Calculated properties

Compound	Space group	Theory	Result
GaVCGe	R3m	PBE	unit cell volume (hexagonal axes) 187.3 Å³; number of formula units Z 3
S₄TaZr	P2/m, No. 10	PBE+D3(BJ)	unit cell volume (Z = 1) 119.5 Å³; volume per atom 19.92 Å³
Al₃As₂GaSb₂	R3m, No. 160	PBE+D3	unit cell volume (hexagonal axes) 636.2 Å³; number of formula units Z 3
Te₂W	P-6m2, No. 187	vdW-DF-cx	unit cell volume (12 atoms) 308.4 Å³; volume per atom 25.70 Å³